DFT results

C₂₁H₁₈O₇ (space group P1, No. 1); r2SCAN+rVV10; electron effective mass in a direction tilted 10 degrees from the a axis 10 m_0; conduction-band effective mass at 16° to the b direction 20 m_0
Pd₂Ag₄Au₅ (space group C2/m, No. 12); DFT-r2SCAN; Fermi-level density of states 0.29 per eV per atom
cubic HfO₂(111) deposited on Pr₂O₂Te(101); r2SCAN+rVV10 with HSE06 band edges (remark: 4f levels left out); valence-band offset (HfO₂ minus Pr₂O₂Te) -4.71 eV; conduction-band offset (HfO₂ minus Pr₂O₂Te) -1.53 eV
Ba₃(BO₃)As (space group P6₃/mmc, No. 194), oxygen-on-arsenic antisite (O_As), in the growth that favours it most; r2SCAN with HSE06 band edges; E_form (E_F at midgap) 1.56 eV
Cu₂HgSiS₄ (space group Pmn2₁, No. 31), cobalt at the mercury position (Co_Hg), 1 in 4; r2SCAN+rVV10; net spin magnetic moment per cell 3 μ_B; highest spin magnetic moment among all atomic sites 2.344 μ_B
Ta₃Fe₂ (space group P4/mmm, No. 123); DFT-r2SCAN; σ_abs/V for a small spherical nanoparticle in water at λ = 400–700 nm 12 μm²/μm³; σ_abs/V for a small spherical nanoparticle in water at λ = 700–1350 nm 4.6 μm²/μm³
Sr₃Mg₆Sn₂Si₃(101̄2) surface (space group P6₃/m, No. 176); DFT-r2SCAN; γ_surf 0.8 J/m^2
Li₄ScSbO₆ (space group C2, No. 5); DFT-r2SCAN; energy above the convex hull 8 meV/atom; cohesive energy 4.92 eV per atom; density 4.13 g/cc; energy of formation including the spin-orbit interaction -2.419 eV per atom
Zn₂Si (space group Fm3̄m, No. 225), +2% biaxial strain in the (001) plane; OFR2; density of electronic states g(E) within roughly 0.2 eV on either side of the Fermi level 0.212 states/eV per atom; mean Fermi velocity ⟨v_F⟩ 9.775 10⁵ m/s; E(ε) − E(0) 3.517 meV/atom; mean in-plane normal stress in the tension-positive convention 1.480 GPa
TiMo₃N₄(110) surface (space group Pm3̄m, No. 221), a half-occupied layer of Mo₂N₂ termination above TiMoN₂; DFT-r2SCAN; directionally averaged tensile surface stress 4.5 N/m
AgPt₂Se₃ (space group P3̄m1, No. 164); HSE06+SOC; intrinsic carrier concentration n_i at room temperature 8.6e+14 cm⁻³; intrinsic carrier concentration n_i at T = 600 K 6.9e+17 cm⁻³; intrinsic carrier concentration n_i at T = 900 K 8.7e+18 cm⁻³
amorphous Sr0.8Hf0.2O1.2 on GaN; dielectric-dependent PBE0 (remark: a learned potential made the glass); computed gate dielectric bandgap 4.815 eV
In₃S₄ (space group I4₁/amd, No. 141), lead at the indium position (Pb_In) (6-fold site), 1 in 12; DFT-HSE06; substitutional energy -0.2 eV
Hf₂Fe₁₂P₇ (space group P6̄, No. 174); DFT-r2SCAN; per-atom electron population of the occupied Hf(5d) states 3.2; normalized first moment of the occupied Hf 5d projected density of states about E_F -3.31 eV; per-atom electron population of the occupied Fe(3d) states 6.9; normalized first moment of the occupied Fe 3d projected density of states about E_F -2.26 eV; per-atom electron population of the occupied P(3p) states 3.7; normalized first moment of the occupied P 3p projected density of states about E_F -5.48 eV
NiPdP (space group P6̄2m, No. 189); DFT-r2SCAN; computed E_gap 0.0 eV
BaSnO₂ (space group P2₁/c, No. 14), at 300 K; DFT-r2SCAN; lattice thermal conductivity κ_L in the a direction 1.3 W/(m K); phonon thermal conductivity along b 1.4 W/(m K); c-axis lattice thermal conductivity 1.5 W/(m K)
Rb3Li3As2 (space group R-3m); r2SCAN+rVV10; volume per atom 30 Å^3/atom
interface of GaN with AlGaN (Al content 18.75%), pseudomorphic on ZnO(0001); HSE06+SOC; conduction-band offset (Al₀.₁₈₇₅Ga₀.₈₁₂₅N minus GaN) 0.198 eV; computed band gap of GaN 3.036 eV; computed band gap of Al₀.₁₈₇₅Ga₀.₈₁₂₅N 3.342 eV
CdP₂ (cadmium diphosphide) (space group Pna2₁, No. 33); DFT-r2SCAN (remark: signs depend on the cell's orientation); r42 1.52 pm/V; r33 1.08 pm/V; r23 0.86 pm/V; r51 -0.68 pm/V; r13 -0.55 pm/V
Co₃RuGa₄ (space group Pmmm, No. 47); DFT-r2SCAN; mean net atomic charge of Co from Bader analysis -0.28 e; mean net atomic charge of Ru from Bader analysis -0.73 e; mean net atomic charge of Ga from Bader analysis 0.39 e
InAl₄Sb₅ (space group Imm2, No. 44); r2SCAN+rVV10 and r2SCAN; Fröhlich α (holes) 0.140; E_b (hole polaron) 4.6 meV; ⟨ħω_LO⟩ 33 meV
Mn₅Te₈ (space group C2/m, No. 12); r2SCAN+rVV10; volume per atom 26 Å^3/atom
CoNiFe₆ (space group Cmmm, No. 65), +6.75% shear strain between [010] and [100]; DFT-PBEsol; density of electronic states g(E) within roughly 0.2 eV on either side of the Fermi level 0.981 states/eV per atom; spin polarisation of the electronic states near the Fermi level -9.73 %; highest spin magnetic moment among all atomic sites 2.437 μ_B; E(ε) − E(0) 21.94 meV/atom; shearing stress (τ) 9.785 GPa
Cs₃NbTe₄ (space group Pnma, No. 62), temperature: 300; Boltzmann equation in r2SCAN+rVV10; mean phonon thermal conductivity κ_ph at room temperature calculated using r2SCAN with van der Waals corrections 0.18 W/(m K); lowest directional κ_L at room temperature (r2SCAN, phonon BTE) 0.17 W/(m K); ratio of κ_L in the most conductive direction to that in the least conductive at room temperature (Boltzmann transport, r²SCAN) 1.12; mean fractional phonon linewidth at room temperature from r²SCAN Boltzmann transport calculations 7.28 %; relative coherence contribution to the lattice thermal conductivity at room temperature (BTE, r2SCAN) 59.69 %
MgCdZnTeSe2 (space group Pm); DFT-HSE06; computed E_gap 2.0 eV
CdAlSiN₃ (space group P2₁, No. 4), +3% biaxial strain in the (100) plane, other dimensions held; HSEsol (remark: without LO-TO splitting); top zone-centre optical mode 867 1/cm
Cd2Mg3ZnTe6 (space group P1); DFT-PBEsol; formation energy -0.6 eV per atom
In₅AlAs₂Sb₄ (space group P3m1, No. 156); MACE-MPA-0 (machine-learned potential); lowest zone-center optical phonon frequency (negative if imaginary) 23.30 1/cm
NiSnSb (space group F4̄3m, No. 216); PET-OMat-S (machine-learned potential); lowest zone-center optical phonon frequency (negative if imaginary) 121.0 1/cm
Ba₂AcSbO₆ (space group C2/m, No. 12); r2SCAN shifted to the HSE06 gap; direct optical absorption onset E_onset at 1 μm⁻¹ 5.98 eV; computed onset energy in excess of the band gap E_g 0.63 eV; direct optical absorption onset E_onset at 10 μm⁻¹ 6.29 eV; absorption coefficient at 589 nm from direct transitions 0.00 per μm; maximum theoretical PV efficiency for a 0.5-micrometer-thick absorber (direct absorption only) 0.0 %
Mn₂FeCr₃O₈ (space group R3̄m, No. 166); the RPA on the spins' coupling (on r2SCAN+U's orbitals); E_AFM − E_FM (RPA) -62 meV per magnetic atom
TaCuGe (space group Pnma, No. 62); DFT-r2SCAN; C11 293 GPa; C12 152 GPa; C13 107 GPa; C22 293 GPa; C23 153 GPa; C33 276 GPa